DFT results

1. NaAgO (sodium silver oxide) (I4/mmm): DFT-r2SCAN elastic constant C11 86.5 GPa, elastic constant C12 53.6 GPa, elastic constant C13 24.1 GPa, elastic constant C33 83.6 GPa, elastic constant C44 12.8 GPa, elastic constant C66 35.3 GPa
2. CdGeIn2N4 (I-42m): PBEsol+D3 (remark: without LO-TO splitting) highest phonon wavenumber at q = 0 (without LO–TO splitting) 688 cm-1
3. Rb5Hg2F12 (rubidium mercury fluoride) (C2/m): DFT-r2SCAN average volume per atom 20.3 Å³ per atom
4. α-GaF3(0001) on a cubic SiC2N4(111) substrate: r2SCAN+rVV10 d_min (film–substrate) 1.68 angstrom, interface dipole potential 1.20 eV
5. NiO4Te (P2/m): r2SCAN+U+rVV10 linear pressure coefficient of E_g -26.5 meV/GPa, calculated band gap volume deformation potential 1.18 eV, calculated slope of the minimum direct gap vs. ln(V/V_0) 1.18 eV, logarithmic volume derivative of the magnetic moment 0.00, bulk modulus of elasticity 44.6 GPa
6. In3Ga5As8 (R3m), R3m order with 12% unlike pairs: DFT-r2SCAN D_calc 5.390 g/cm³, average distance from each atom to its closest neighbor 2.498 angstrom, unit-cell edge length a 4.124 angstrom, unit-cell edge length c 81.12 angstrom
7. CsLiO (cesium lithium oxide) (Cmce): r2SCAN+rVV10 mean Bader charge on cesium atoms 0.72 e, mean Bader charge on lithium atoms 0.87 e, mean Bader charge on oxygen atoms -1.59 e
8. AcHPdSb (P3m1): DFT-r2SCAN electronic DOS at the Fermi energy 0.24 per eV per atom
9. Ba2AuN2 (barium gold nitride) (C2/c): DFT-r2SCAN D_calc 6.66 g/cm³
10. Ag2ZnI4 (Pmn21): r2SCAN+rVV10 elastic constant C44 5.9 GPa, elastic constant C55 5.7 GPa, elastic constant C66 5.2 GPa
11. RaPbI4 (radium lead iodide) (C2/m): r2SCAN+rVV10 hole effective mass along b 1.2 m_e, m_h at 11° to [100] 1.3 m_e, hole effective mass at 11° from the c* axis 4.3 m_e
12. Mg2AlNbO6 (Pna21): DFT-r2SCAN G 86 GPa, elastic modulus 218 GPa
13. SrMg2PtGe (I4mm): DFT-r2SCAN real part of the dielectric constant at a wavelength of 633 nm -0.83, imaginary part of the dielectric constant at a wavelength of 633 nm 17
14. orthorhombic BFe3(010) (Pnma), terminated by Fe over FeB: DFT-r2SCAN magnetization integrated within the sphere around each topmost Fe atom 2.73 Bohr magnetons
15. Ce(TeO3)2 (P21/c): r2SCAN shifted to the HSE06 gap calculated absorption edge offset above E_g 0.08 eV, threshold energy for direct absorption of 10 per micrometer 2.97 eV, linear absorption coefficient (direct transitions, 589 nm) 0.00 per μm, ideal solar cell efficiency η (thickness L = 0.5 μm, direct absorption) 6.9 %
16. intermetallic ZrFeCo4 (F-43m): DFT-PBEsol N(E) within ~0.2 eV of E_F 1.092 states/eV per atom, spin polarization near the Fermi level -63.45 %, maximum local spin moment 2.754 Bohr magnetons
17. Br4ORbU (C2/m): r2SCAN+rVV10 formation energy relative to the convex hull 0.0 meV atom⁻¹, E_coh 4.31 eV/atom, D_calc 5.11 g/cm³, formation enthalpy with spin-orbit coupling -2.099 eV/atom
18. intermetallic TiPt4Al (Cmmm): MACE-MPA-0 (machine-learned potential) average volume per atom 15.3 Å³ per atom
19. CsPuSnI6 (cesium plutonium tin iodide) (P312): r2SCAN+rVV10 magnetic polarization J 0.13 T
20. LaPuH2Cl4 (P-6m2): r2SCAN+rVV10 shifted to the HSE06 gap refractive index at 589 nm (E ⊥ c) 1.93, refractive index n_c at 589 nm 1.81
21. chalcopyrite CuS2Tl: DFT-r2SCAN average on-site force constant of Tl 109 N/m, average on-site force constant of Cu 61 N/m, average on-site force constant of S 117 N/m
22. intermetallic Ca4PtAg (P4/mmm): DFT-r2SCAN Pt 5d PDOS per atom integrated over occupied states 9.6, barycentre of the filled part of the Pt 5d band referenced to the Fermi energy -3.18 eV, Ag 4d PDOS per atom integrated over occupied states 9.9, barycentre of the filled part of the Ag 4d band referenced to the Fermi energy -5.39 eV
23. LaRuRhB2 (F222): DFT-r2SCAN absorptive part of the interband relative permittivity at 0.5 eV 30, absorptive part of the interband relative permittivity at 0.75 eV 23, absorptive part of the interband relative permittivity at 1 eV 19, absorptive part of the interband relative permittivity at 1.25 eV 13, absorptive part of the interband relative permittivity at 1.5 eV 13, absorptive part of the interband relative permittivity at 2 eV 17
24. SnB5O7F3 (Cmc21): DFT-r2SCAN Sn 5s PDOS per atom integrated over occupied states 1.9, band center ε_5s − E_VBM of occupied Sn states -2.78 eV, Sn 5p PDOS per atom integrated over occupied states 0.7, band center ε_5p − E_VBM of occupied Sn states -4.16 eV, B 2p PDOS per atom integrated over occupied states 1.0, band center ε_2p − E_VBM of occupied B states -6.26 eV